Computed values

With DFT (r2SCAN), we obtain for the (120) surface plane of GaZn<sub>3</sub>LiO<sub>5</sub> (Pna2<sub>1</sub>) a surface ionization energy of 5.77 eV.

Calculations on In<sub>Cd</sub> in SnCdCu<sub>2</sub>Te<sub>4</sub> (I-42m) (1-in-4 replacement) with hybrid DFT (HSE06) yield a calculated widest gap near the Fermi level of 0.414 eV and a calculated gap between filled and empty levels of 0.000 eV.

Calculations on Sr3Ce2HfN6 (C2/m) with DFT (r2SCAN) yield an electrons per atom (filled shells, N 2p) of 4.3 and a band centre from the valence band top (filled shells, N 2p) of -1.40 eV.

With DFT (r2SCAN), we obtain for Au<sub>4</sub>Ag<sub>2</sub>Pt (C2/m) a plasma frequency of 6.43 eV, a rms Fermi velocity of 9.70 ×10⁵ m/s, a resistivity times mean free path of 12.1 ×10⁻¹⁶ Ω m², a lowest plasma frequency of 4.82 eV, a highest plasma frequency of 8.05 eV and a resistivity times mean free path along best axis of 7.74 ×10⁻¹⁶ Ω m².

Calculations on Mg<sub>2</sub>BaO<sub>3</sub> (Immm) (+1.6% (100) biaxial strain) with optB88-vdW yield a calculated band gap of 3.25 eV.

Calculations on In<sub>4</sub>AgCo<sub>2</sub>Ti<sub>4</sub> (P2/m) (+1.2% (001) biaxial strain) with DFT-PBEsol yield a volume of 17.4 Å³ per atom.

Calculations on IrLiK<sub>3</sub>O<sub>4</sub> (C2/c) with DFT (r2SCAN) yield a mean Bader basin volume (K) of 19.3 Å³, a mean Bader basin volume (Li) of 2.8 Å³, a mean Bader basin volume (Ir) of 20.0 Å³ and a mean Bader basin volume (O) of 16.5 Å³.

Calculations on Zr6ZnTl (P4/mmm) with DFT (r2SCAN) yield a net moment of 0.00 μB per atom.

With DFT (r2SCAN), we obtain for TiAlGe (Cmcm) a bulk modulus of 118 GPa.

With r2SCAN+rVV10, we obtain for Al<sub>2</sub>MgTe<sub>2</sub>Se<sub>2</sub> (P1) (600 K) a cubic forces at classical thermal displacements percent of harmonic of 26, a four phonon percent of heat carrying phonons scattering of 15 and a tunnelling percent of conductivity of 3.

Calculations on Mg2Zn2Se3Te (C2) with PET-OMAD-S (machine-learned potential) yield a lowest optical phonon at the zone centre (negative if imaginary) of 61.06 cm⁻¹.

With r2SCAN+rVV10, we obtain for PuCrCsS<sub>3</sub> (Cmcm) a magnetisation of 0.63 T and a spin polarisation at Fermi level of 100 %.

Calculations on Mo2Cr3Fe (R-3m) with DFT (r2SCAN) (remark: metallic, and in good metals electrons carry most of the heat) yield a bulk over shear modulus of 2.95, a longitudinal sound speed of 6.42 km/s, a transverse sound speed of 3.11 km/s, a mean sound speed of 3.49 km/s, a Debye temperature of 443 K and a minimum lattice thermal conductivity of 1.3 W/(m K).

With hybrid DFT (HSE06), we obtain for LaRh2SnAs (P4/nmm) a calculated band gap of 0.00 eV.

With DFT (r2SCAN), we obtain for La4GeSi (Pmmn) a states at the Fermi level per eV per atom of its element (La 5d) of 0.83, a states at the Fermi level per eV per atom of its element (La 4f) of 0.11, a states at the Fermi level per eV per atom of its element (Ge 4s) of 0.017, a states at the Fermi level per eV per atom of its element (Ge 4p) of 0.24 and a states at the Fermi level per eV per atom of its element (Si 3p) of 0.18.

Calculations on Li5ScPd6 (Cmmm) with DFT (r2SCAN) yield a mean Bader basin volume (Li) of 3.0 Å³, a mean Bader basin volume (Sc) of 10.0 Å³ and a mean Bader basin volume (Pd) of 23.5 Å³.